Calculated properties

Compound; Space group; Method; Result
LaMoN3; C2/c, No. 15; r2SCAN; conventional cell volume (Z = 8) 653.6 Å³
La2Hf2O7 pyrochlore; -; revPBE; "volume of the unit cell 1293 Å³; number of atoms in the cell 88"
La5AsS5; C2/m, No. 12; r2SCAN+rVV10; "volume of the unit cell 623.7 Å³; number of atoms in the cell 22"
ZrNbMn; Imma, No. 74; PBE; cell volume (Z = 4) 207.5 Å³
ZnSnO2; P4/nmm, No. 129; LDA; "unit-cell volume 111.8 Å³; number of formula units Z 2"
BaSr2Tl3S3Cl3; Cm, No. 8; sX-LDA; unit cell volume (Z = 2) 727.8 Å³
Au2Al2SeS3; C2; HSE06; "unit cell volume 347.2 Å³; number of atoms in the cell 16"
LaFe2Ge; P63/mmc, No. 194; PBEsol; "unit cell volume 147.1 Å³; number of formula units Z 2; volume per atom 18.39 Å³"
CoPd2As; Pnma, No. 62; PBE; "unit cell volume (Z = 4) 233.0 Å³; volume per atom 14.56 Å³"
Au2InBS4; I-4, No. 82; PBEsol; "unit cell volume (16 atoms) 309.5 Å³; volume per atom 19.34 Å³"
zinc-blende MgSe; -; PBEsol; "cell volume 209.3 Å³; number of atoms in the cell 8; volume per atom 26.16 Å³"
BaCaAg2TeSF2; Imm2, No. 44; SevenNet-l3i5 (machine-learned potential); unit cell volume (32 atoms) 698.0 Å³
MgCdZnO3; P63mc, No. 186; LDA; "unit cell volume 153.4 Å³; number of atoms in the cell 12"
Zr3TaV4Ge4; I4mm, No. 107; PET-MAD-S 1.6 (machine-learned potential); "volume of the conventional unit cell 394.1 Å³; number of formula units Z 2; volume per atom 16.42 Å³"
RbGeH3; P21/m, No. 11; PET-OMat-S+D3(BJ) (machine-learned potential); volume of the unit cell (10 atoms) 182.2 Å³
Au; -; PBE; "conventional cell volume 71.82 Å³; number of atoms in the cell 4"